Sr4SbNbS8 (space group No. 12) by GGA-PBE → unit cell volume 744.0 Å³, number of formula units Z 2
ilmenite sodium bismuthate(V) by optB88-vdW → unit cell volume (hexagonal axes, Z = 6) 454.0 Å³
potassium phosphide (space group No. 194) by HSE06+D3 → unit cell volume (8 atoms) 257.2 Å³
TiNbCu2Si4 (space group No. 99) by HSE → unit cell volume (Z = 1) 109.9 Å³
Sc4TeS5 (space group No. 5) by r²SCAN → unit cell volume 452.2 Å³, number of formula units Z 2
HfTaNb4N6 (space group No. 6) by GGA-PBEsol (remark: doubtful: it relaxed to a cell whose proportions differ from the given one's by over 8%) → unit cell volume (Z = 1) 127.0 Å³
Sr4LaThW4N12 (space group No. 65) by r²SCAN → unit cell volume 645.0 Å³, number of formula units Z 2, volume per atom 14.66 Å³
PtNiSi2 (space group No. 26) by GGA-PBE → unit cell volume 110.2 Å³, number of atoms in the cell 8, volume per atom 13.77 Å³
Ir3Se8 (space group No. 148) by r²SCAN → unit cell volume (hexagonal axes, 33 atoms) 653.4 Å³
6H-Ba4Ta2O9 (space group No. 176) by SevenNet-l3i5 (machine-learned potential) → unit cell volume 549.8 Å³, number of atoms in the cell 30
HfSn3O8 (space group No. 47) by r²SCAN → unit cell volume (12 atoms) 146.7 Å³
Sr6AsN (space group No. 12) by r2SCAN+D3(BJ) → unit cell volume (16 atoms) 625.5 Å³
In2PbBr2I2 (space group No. 12) by r²SCAN → unit cell volume (14 atoms) 547.4 Å³
Lu3NiPd2Pb3 (space group No. 174) by HSE → unit cell volume 192.4 Å³, number of atoms in the cell 9
thallium metal (space group No. 229) by LDA → unit cell volume 54.32 Å³, number of atoms in the cell 2
Ga3PSb2 (space group No. 139) by GGA-PBE → unit cell volume 268.8 Å³, number of atoms in the cell 12
MgLaPdAg (space group No. 160) by GGA-PBEsol → unit cell volume (hexagonal axes) 266.0 Å³, number of formula units Z 3
bromine (space group No. 14) by SevenNet-l3i5+D3(BJ) (machine-learned potential) (remark: doubtful: it relaxed to a cell whose proportions differ from the given one's by over 8%) → unit cell volume 125.7 Å³, number of atoms in the cell 4
Y2ScInN4 (space group No. 8) by r²SCAN → unit cell volume 214.0 Å³, number of formula units Z 2
Li2VF6 (space group P42/mnm) by r2SCAN+U → unit cell volume 185.9 Å³, number of formula units Z 2, volume per atom 10.33 Å³
Mg16InAl12 (space group No. 217) by r²SCAN → unit cell volume 1148 Å³, number of atoms in the cell 58
tetragonal yttrium oxychloride (space group No. 129) by MACE-MPA-0 (machine-learned potential) → unit cell volume (6 atoms) 101.3 Å³
Hf2ZrSeS5 (space group No. 8) by PET-MAD-S 1.6 (machine-learned potential) → unit cell volume (18 atoms) 417.9 Å³, volume per atom 23.22 Å³
Cu3Zr5Te12 (space group P2/m) by r²SCAN → unit cell volume (Z = 2) 1201 Å³